| compound | symmetry | theory | result |
|---|---|---|---|
| Ba2HfSiO6 | Fm-3m | DFT-r2SCAN | unit-cell volume (Z = 4) 496.8 Å³ |
| NaAlSiO4 | C2 | DFT-HSE06 | unit cell volume 566.6 Å³; number of atoms in the cell 42 |